First-principles data

When Ag9In2Bi (P4/mmm) is calculated with DFT-r2SCAN, the unscreened plasma energy of free electrons is 6.60 eV, the least unscreened plasma energy over polarisations is 5.79 eV, the plasmonic quality −ε1/ε2 at 633 nm is 1.7, the sunlight absorbed by an opaque piece is 20 %, the daylight through a 10 nm film is 31 % and the width of hyperbolic range is 0.00 eV.
We ran HSE06 + SOC on negative charge carriers (e⁻) in HgZn2S3 (Fdd2) and found that its Seebeck coefficient at 300 K (doping 1e+18 per cm³) is -271 μV/K, its Seebeck coefficient at 300 K (doping 1e+19 per cm³) is -105 μV/K and its Seebeck coefficient at 300 K (doping 1e+20 per cm³) is -28 μV/K.
We ran rev-vdW-DF2 on SnPSe (Pnna) ((001)-plane biaxial strain: -1%) and found that its energy relative to the unstrained cell is 1.193 meV/atom and its mean in-plane stress, positive in tension is -0.690 GPa.
We ran DFT-r2SCAN on Sc5Sb4Te (I4/m) and found that its formation energy is -1.20 eV per atom.
We ran HSE06 + SOC on hole transport in tetragonal potassium azide and found that its Seebeck coefficient at 600 K (doping 1e+18 per cm³) is 714 μV/K, its Seebeck coefficient at 600 K (doping 1e+19 per cm³) is 516 μV/K, its Seebeck coefficient at 600 K (doping 1e+20 per cm³) is 321 μV/K and its Seebeck coefficient at 600 K (doping 1e+21 per cm³) is 148 μV/K.
We ran r2SCAN+SOC on RhPt4Al5 (P4/m) and found that its density of states within about 0.4 eV of the Fermi level is 0.352 states/eV per atom.
When Sr2PdSn8 (P4/mmm) is calculated with DFT-r2SCAN, the shear modulus is 23.7 GPa, the Young's modulus is 61.7 GPa, the Poisson ratio is 0.30, the density is 6.91 g/cm³, the hydrostatic bulk modulus is 51.6 GPa and the universal anisotropy index is 0.06.
We ran DFT-r2SCAN on YGe2 (Cmmm) (300 K) and found that its median free path (heat carriers) is 5.3 nm, its median speed (heat carriers) is 2.0 km/s and its median lifetime (heat carriers) is 2.5 ps.
When Lu2Mo4O15 (P21/c) is calculated with DFT-r2SCAN, the volume is 15.4 Å³ per atom.
We ran DFT-r2SCAN on Ca2CuAu3Ga4 (P-4m2) and found that its width of hyperbolic range is 0.00 eV and its mean interband ε2 from 800 to 2500 nm is 39.
We ran r2SCAN+rVV10 on C20H12F6O4 (P-1) and found that its distance to the next valence band is 0.01 eV.
We ran DFT-r2SCAN on B1 indium phosphide and found that its states at the Fermi level is 0.56 per eV per atom.
We ran DFT-r2SCAN on Sr2Ni2Ir (Immm) and found that its interband ε2 (0.5 eV) is 38, its interband ε2 (0.75 eV) is 23, its interband ε2 (1 eV) is 22, its interband ε2 (1.25 eV) is 22, its interband ε2 (1.5 eV) is 17 and its interband ε2 (2 eV) is 15.
When Ba3In2O5F2 (I4/mmm) is calculated with DFT-r2SCAN, the electrons per atom (filled shells, Ba 5p) is 5.9, the band centre from the valence band top (filled shells, Ba 5p) is -11.35 eV, the electrons per atom (filled shells, In 5s) is 0.5, the band centre from the valence band top (filled shells, In 5s) is -5.30 eV, the electrons per atom (filled shells, In 5p) is 0.7 and the band centre from the valence band top (filled shells, In 5p) is -3.25 eV.
We ran DFT-r2SCAN on Nb2Cr3B4 (P21/c) and found that its shear modulus is 216 GPa, its Young's modulus is 521 GPa, its Poisson ratio is 0.20, its density is 7.14 g/cm³, its hydrostatic bulk modulus is 294 GPa and its universal anisotropy index is 0.05.
When titanium replacing zinc in zinc blende ZnSe (F-43m) is calculated with r2SCAN with HSE06 band edges, the transition level above valence band (+2/+1) is 0.66 eV, the transition level below conduction band (+2/+1) is 1.76 eV, the transition level above valence band (+1/0) is 1.47 eV and the transition level below conduction band (+1/0) is 0.95 eV. Experiment gives ZnSe (F-43m) a defect level above the valence band of 1.75 eV (for Ti, donor (0/+), substitutional on cation site).